Simulation summary

Au4In7Sb [R3m] | SevenNet-0 (machine-learned potential) | cell volume (hexagonal axes, Z = 3): 908.5 Å³ | volume per atom: 25.24 Å³